DFT results

an Ir2Rh(001) slab in #141 (22.9 Å thick) was studied in HSE06 hybrid DFT (remark: doubtful: it includes the strain energy of another functional's geometry), where its surface energy γ equals 3.03 J/m².
The (001) surface of AgCu in P21/m (6.0 Å film) was studied in DFT (PBEsol), where its surface energy γ equals 1.35 J/m².
a Na2Li2HfO4(001) slab in #12 (12.2 Å thick) was studied in vdW-DF2 (remark: doubtful: it includes the strain energy of another functional's geometry), where its surface energy γ equals 0.56 J/m².
Within r2SCAN meta-GGA, the (051) surface of Ta2Ir3B5 in Imm2 is found to have a surface energy γ of 2.79 J/m².
Within r2SCAN meta-GGA, a 4H-BaRuO3(10-10) slab in #194 (terminated by a half-occupied layer of Ba2O2, with 2 O beneath) is found to have a surface energy γ of 0.97 J/m².
Within r2SCAN meta-GGA, an In3Ga2AsSb4(010) slab in #8 (6.7 Å thick) is found to have a surface energy γ of 0.52 J/m².
Within r2SCAN meta-GGA, a Fe3Ni(111) slab in #123 is found to have a surface energy γ of 2.32 J/m².
a Sb2OSe2(100) slab in #12 was studied in r2SCAN+rVV10, where its surface energy γ equals 0.22 J/m².